Simulation summary

formula & symmetry & method & remark & result \\
\hline
rhombohedral In1 Lu1 S2 & R-3m & r2SCAN+rVV10 & - & cell volume (hexagonal axes, 12 atoms) 289.3 Å³ \\
tetragonal Be1 Mg1 P4 Pb2 & I-4 & MS1 & - & cell volume 377.7 Å³; number of formula units Z 2 \\
diamond (C) & - & PET-OMat-S+D3(BJ) (machine-learned potential) & - & cell volume (8 atoms) 45.07 Å³ \\
Ti6Co8Ge3Si3 & P3m1 & DFT (r2SCAN) & - & cell volume 264.6 Å³; number of formula units Z 1 \\
CaLa2Pd2 & P4/mbm & DFT (r2SCAN) & - & cell volume (Z = 2) 271.1 Å³; volume per atom 27.11 Å³ \\
NaTl-type LiIn & - & HSE06+D3 & - & cell volume 292.3 Å³; number of atoms in the cell 16 \\
cubic Hg1 Ni4 Th1 & F-43m & DFT (r2SCAN) & - & cell volume (24 atoms) 358.8 Å³; volume per atom 14.95 Å³ \\
rhombohedral Mg1 Se2 Zn1 & R-3m & DFT-PBE & - & cell volume (hexagonal axes) 241.9 Å³; number of atoms in the cell 12; volume per atom 20.16 Å³ \\
orthorhombic Cl2 Hg1 & Pnma & revPBE & it relaxed far from the starting structure & cell volume (12 atoms) 641.6 Å³ \\
orthorhombic Bi2 O6 W1 & Cmce & MACE-MPA-0 (machine-learned potential) & - & cell volume (36 atoms) 511.9 Å³; volume per atom 14.22 Å³ \\
Sc3GaO6 & R3 & SevenNet-0+D3(BJ) (machine-learned potential) & - & cell volume (hexagonal axes, 30 atoms) 337.6 Å³ \\
rhombohedral C3 Ge2 Hf1 Si4 & R3m & rev-vdW-DF2 & - & cell volume (hexagonal axes, 30 atoms) 437.8 Å³; volume per atom 14.59 Å³ \\
KNi2S2 & I4/mmm & hybrid DFT (HSE06) & doubtful: it relaxed to a cell whose proportions differ from the given one's by over 8% & cell volume 184.7 Å³; number of formula units Z 2 \\
SrCuGaSi2 & I-4m2 & MACE-MPA-0 (machine-learned potential) & - & cell volume (Z = 2) 185.8 Å³ \\
KBaPdAs & Pnma & DFT (r2SCAN) & - & cell volume (16 atoms) 451.0 Å³ \\
tetragonal Cu1 Pt2 W1 & P4/mmm & DFT-PBEsol & - & cell volume 56.74 Å³; number of formula units Z 1; volume per atom 14.18 Å³ \\
CaAl2C2 & P2/m & MACE-MPA-0 (machine-learned potential) & - & cell volume 73.49 Å³; number of atoms in the cell 5 \\
tetragonal Cd5 S2 Se2 Te1 & I-4m2 & Stillinger-Weber (force field) & - & cell volume (20 atoms) 552.8 Å³ \\
tetragonal Ba1 Bi2 Li2 & P4/nmm & r2SCAN+rVV10 & - & cell volume 278.3 Å³; number of atoms in the cell 10 \\
HfTi7Mo6 & Pm & PET-MAD-S 1.6 (machine-learned potential) & - & cell volume (14 atoms) 229.8 Å³ \\
orthorhombic Al1 Ga3 Zr4 & Pmm2 & MS-B86bl & - & cell volume 155.9 Å³; number of atoms in the cell 8; volume per atom 19.48 Å³ \\
tetragonal Cd2 Te5 Zn3 & I-4m2 & rVV10 & - & cell volume 648.3 Å³; number of formula units Z 2 \\
orthorhombic C2 In2 Mn3 Ru3 & Pmmm & MACE-MPA-0 (machine-learned potential) & not the ground state & cell volume 133.3 Å³; number of formula units Z 1; volume per atom 13.33 Å³ \\
Co2PtCu4 & Imm2 & DFT (r2SCAN) & - & cell volume (14 atoms) 169.8 Å³ \\
trigonal Ga1 Ge1 O3 & P-31m & DFT (r2SCAN) & - & cell volume 124.3 Å³; number of atoms in the cell 10 \\
monoclinic Ca2 Co2 Cu1 O5 & C2 & PBE+U & - & cell volume (20 atoms) 239.4 Å³ \\
Zr2Ta5C7 & C2/m & MACE-MPA-0 (machine-learned potential) & - & cell volume (28 atoms) 325.7 Å³ \\
orthorhombic N2 Te3 Y4 & Pnna & DFT (r2SCAN) & - & cell volume 937.1 Å³; number of atoms in the cell 36; volume per atom 26.03 Å³ \\
tetragonal Al6 Au1 Ba1 & P4/mmm & SOGGA & - & cell volume 164.7 Å³; number of atoms in the cell 8 \\
hexagonal Ge1 Pd3 Pt3 Si2 & P-6 & DFT-PBEsol & - & cell volume 130.0 Å³; number of formula units Z 1 \\
Li2TaNbO6 & R3 & MACE-MPA-0+D3(BJ) (machine-learned potential) & - & cell volume (hexagonal axes) 319.6 Å³; number of atoms in the cell 30 \\
SrMnP2O7 & P21/c & r2SCAN+U & - & cell volume 579.9 Å³; number of atoms in the cell 44 \\